| crystal | case | theory | 100 × F_cubic/F_harmonic at classical thermal displacements |
|---|---|---|---|
| NASICON-type TlZr2(PO4)3 | at T = 300 K | r2SCAN | 13 |